r2SCAN with HSE06 band edges predicts that a hydrogen interstitial in SrSi7N10 (space group Pc) (in the growth that favours it most) has a formation energy E_f of the defect with charge +1 for a Fermi level at the top of the valence band of -1.65 eV and a formation energy E_f of the defect with charge -1 for a Fermi level at the top of the valence band of 4.55 eV.